First-principles data

1. orthorhombic BiSbO3 [Pnnm]: r²SCAN+rVV10 high-frequency edge of the phonon DOS 827 1/cm, highest long-wavelength LO phonon frequency ωLO 827 1/cm, average phonon frequency ⟨ω⟩ 287 1/cm, first-moment Debye temperature 551 K, largest phonon DOS gap 94 1/cm, energy of zero-point lattice vibrations 53.4 meV per atom
2. orthorhombic HfZr2NiAg2Al3 [Amm2]: DFT-r2SCAN average interband contribution to Im(ε) in the 800–2500 nm range 43
3. RhIn0.5Mn0.5 [Pm-3m], random alloy: DFT-r2SCAN site-averaged size of the atomic-sphere spin moment on rhodium 0.10 Bohr magnetons, site-averaged size of the atomic-sphere spin moment on manganese 4.03 Bohr magnetons
4. sinoite (disilicon dinitride oxide), Cr interstitial defect: r²SCAN with HSE06 band edges (2+/1+) charge transition level above the VBM 2.14 eV, (2+/1+) charge transition level below the CBM 4.47 eV, (1+/1-) charge transition level above the VBM 5.12 eV, (1+/1-) charge transition level below the CBM 1.49 eV, (1-/2-) charge transition level above the VBM 5.88 eV, (1-/2-) charge transition level below the CBM 0.73 eV